DFT results

r²SCAN+rVV10 predicts that SrCaAgBi [F-43m, cubic] has a vibrational free energy (50 K) of 15 meV/atom, a vibrational free energy (100 K) of 5 meV/atom, a vibrational free energy (200 K) of -28 meV/atom, a vibrational free energy (298 K) of -74 meV/atom, a vibrational free energy (600 K) of -258 meV/atom and a vibrational free energy (1000 K) of -562 meV/atom. r2SCAN gives Y<sub>2</sub>B<sub>3</sub>C<sub>2</sub> [Cmmm, orthorhombic] a vibrational free energy (50 K) of 89 meV/atom, a vibrational free energy (100 K) of 88 meV/atom, a vibrational free energy (200 K) of 82 meV/atom, a vibrational free energy (298 K) of 69 meV/atom, a vibrational free energy (600 K) of -3 meV/atom and a vibrational free energy (1000 K) of -150 meV/atom.